Simulation summary

Ba3NiSb2O9 (P63/mmc, #194) by r²SCAN+U and HSE06 → band center of the strongest IR absorption 656 1/cm, infrared intensity I_IR of the strongest IR-active phonon 2256 km/mol, ΣI_IR 9716 km/mol, highest polar LO phonon frequency 740 1/cm
NaGaSiO4 (P63, #173) by r2SCAN → band center of the strongest IR absorption 924 1/cm, infrared intensity I_IR of the strongest IR-active phonon 1131 km/mol, ΣI_IR 3960 km/mol, highest polar LO phonon frequency 1038 1/cm
CuZn2F6 (P42/mnm) by r²SCAN and HSE06 → band center of the strongest IR absorption 420 1/cm, infrared intensity I_IR of the strongest IR-active phonon 857 km/mol, ΣI_IR 2049 km/mol, highest polar LO phonon frequency 543 1/cm
SrCa2Ti2O7 (I4/mmm, #139) by r2SCAN → band center of the strongest IR absorption 50 1/cm, infrared intensity I_IR of the strongest IR-active phonon 5312 km/mol, ΣI_IR 20292 km/mol, highest polar LO phonon frequency 791 1/cm
KDy2Cl7 (P21/c) by r²SCAN+rVV10 and r²SCAN → band center of the strongest IR absorption 229 1/cm, infrared intensity I_IR of the strongest IR-active phonon 213 km/mol, ΣI_IR 1452 km/mol, highest polar LO phonon frequency 281 1/cm
Pr3Si2S8I (C2/c, #15) by r2SCAN → band center of the strongest IR absorption 550 1/cm, infrared intensity I_IR of the strongest IR-active phonon 795 km/mol, ΣI_IR 5834 km/mol, highest polar LO phonon frequency 578 1/cm
NaBaBO3 (C2/m, #12) by r2SCAN → band center of the strongest IR absorption 1229 1/cm, infrared intensity I_IR of the strongest IR-active phonon 960 km/mol, ΣI_IR 3134 km/mol, highest polar LO phonon frequency 1312 1/cm
Ag2V2O7 (C2/m, #12) by r²SCAN and HSE06 → band center of the strongest IR absorption 785 1/cm, infrared intensity I_IR of the strongest IR-active phonon 7385 km/mol, ΣI_IR 17810 km/mol, highest polar LO phonon frequency 989 1/cm
Ag2CuZnF6 (P21/c, #14) by r²SCAN and HSE06 → band center of the strongest IR absorption 464 1/cm, infrared intensity I_IR of the strongest IR-active phonon 296 km/mol, ΣI_IR 2042 km/mol, highest polar LO phonon frequency 531 1/cm
K3MoCl6 (P21/c) by r²SCAN+U+rVV10 and HSE06 → band center of the strongest IR absorption 295 1/cm, infrared intensity I_IR of the strongest IR-active phonon 170 km/mol, ΣI_IR 1205 km/mol, highest polar LO phonon frequency 332 1/cm
NaNb3O8 (Pmmn, #59) by r2SCAN → band center of the strongest IR absorption 515 1/cm, infrared intensity I_IR of the strongest IR-active phonon 4764 km/mol, ΣI_IR 15707 km/mol, highest polar LO phonon frequency 1003 1/cm
Ge(TeO3)2 (P21/c, #14) by r2SCAN → band center of the strongest IR absorption 661 1/cm, infrared intensity I_IR of the strongest IR-active phonon 1388 km/mol, ΣI_IR 6393 km/mol, highest polar LO phonon frequency 798 1/cm
Ag2MgP2S6 (C2/c, #15) by r²SCAN+rVV10 and r²SCAN → band center of the strongest IR absorption 557 1/cm, infrared intensity I_IR of the strongest IR-active phonon 836 km/mol, ΣI_IR 3101 km/mol, highest polar LO phonon frequency 585 1/cm
ZnGa2S4 (P-42m) by r2SCAN → band center of the strongest IR absorption 314 1/cm, infrared intensity I_IR of the strongest IR-active phonon 921 km/mol, ΣI_IR 2107 km/mol, highest polar LO phonon frequency 392 1/cm
Sr2Bi2O7 (Imma, #74) by r2SCAN → band center of the strongest IR absorption 348 1/cm, infrared intensity I_IR of the strongest IR-active phonon 1152 km/mol, ΣI_IR 8196 km/mol, highest polar LO phonon frequency 645 1/cm
Mg3ZnO4 (Cm, #8) by r2SCAN → band center of the strongest IR absorption 445 1/cm, infrared intensity I_IR of the strongest IR-active phonon 828 km/mol, ΣI_IR 4055 km/mol, highest polar LO phonon frequency 702 1/cm
Ca6Co3ScO12 (C2) by r²SCAN+U and HSE06 → band center of the strongest IR absorption 475 1/cm, infrared intensity I_IR of the strongest IR-active phonon 1590 km/mol, ΣI_IR 15102 km/mol, highest polar LO phonon frequency 678 1/cm
Ti2VO6 (Pnnm, #58) by r²SCAN+U and HSE06 → band center of the strongest IR absorption 175 1/cm, infrared intensity I_IR of the strongest IR-active phonon 3700 km/mol, ΣI_IR 17958 km/mol, highest polar LO phonon frequency 854 1/cm
LaAs3O9 (C2221, #20) by r2SCAN → band center of the strongest IR absorption 959 1/cm, infrared intensity I_IR of the strongest IR-active phonon 1226 km/mol, ΣI_IR 8342 km/mol, highest polar LO phonon frequency 1027 1/cm
BaLa2O4 (Cmcm, #63) by r2SCAN → band center of the strongest IR absorption 180 1/cm, infrared intensity I_IR of the strongest IR-active phonon 2140 km/mol, ΣI_IR 6302 km/mol, highest polar LO phonon frequency 524 1/cm
stibivanite-2O (VSb2O5) by r²SCAN+U and PBEsol+U → band center of the strongest IR absorption 423 1/cm, infrared intensity I_IR of the strongest IR-active phonon 1398 km/mol, ΣI_IR 6488 km/mol, highest polar LO phonon frequency 1019 1/cm
Rb2Li14Pb3O14 (Immm, #71) by r2SCAN → band center of the strongest IR absorption 542 1/cm, infrared intensity I_IR of the strongest IR-active phonon 3051 km/mol, ΣI_IR 16974 km/mol, highest polar LO phonon frequency 699 1/cm
VOF2 (P1, #1) by r²SCAN+U and HSE06 → band center of the strongest IR absorption 816 1/cm, infrared intensity I_IR of the strongest IR-active phonon 404 km/mol, ΣI_IR 2943 km/mol, highest polar LO phonon frequency 1010 1/cm
stannite Cu2ZnSiSe4 by r2SCAN → band center of the strongest IR absorption 375 1/cm, infrared intensity I_IR of the strongest IR-active phonon 679 km/mol, ΣI_IR 1488 km/mol, highest polar LO phonon frequency 417 1/cm